First-principles data

Compound & Space group & Theory & Result \\
\hline
C2H12BI3N2 & P21/m & r2SCAN+rVV10 & conduction-band density-of-states effective mass 2.5 m_e; conduction band effective density of states N_c at 300 K 9.8e+19 cm^-3; ΔE to next CB 0.00 eV; hole effective mass m_p* 0.31 m_e; m_h* (DOS) 4.3 m_e; effective valence band density of states (300 K) 2.2e+20 cm^-3 \\
Gd2Cu2In & P4/mbm & DFT-r2SCAN & magnetization M 3.06 μ_B/atom \\